Calculated properties

Ru2RhPt (P4mm) was studied in r2SCAN meta-GGA, where its density of states at the Fermi level with spin-orbit coupling equals 1.04 per eV per atom and its cohesive energy with SOC equals 5.65 eV per atom.
Within r2SCAN meta-GGA, PdPt8In2 (Immm) is found to have a density of states at the Fermi level with spin-orbit coupling of 0.84 per eV per atom.
Au3SnBi3 (R-3) was studied in r2SCAN+rVV10, where its density of states at the Fermi level with spin-orbit coupling equals 0.42 per eV per atom.
Au6SiBi2 (Fm-3m) was studied in r2SCAN meta-GGA, where its density of states at the Fermi level with spin-orbit coupling equals 0.43 per eV per atom.
RuPt5 (P4/mmm) was studied in r2SCAN meta-GGA, where its density of states at the Fermi level with spin-orbit coupling equals 1.27 per eV per atom and its cohesive energy with SOC equals 5.31 eV per atom.
YBi3Ru4O14 (R-3m) was studied in r2SCAN meta-GGA, where its density of states at the Fermi level with spin-orbit coupling equals 0.26 per eV per atom.
Within r2SCAN meta-GGA, Sc4Pd2AgAu (R-3m) is found to have a density of states at the Fermi level with spin-orbit coupling of 0.67 per eV per atom.
Within r2SCAN meta-GGA, Nb2CSb MAX phase is found to have a density of states at the Fermi level with spin-orbit coupling of 0.49 per eV per atom.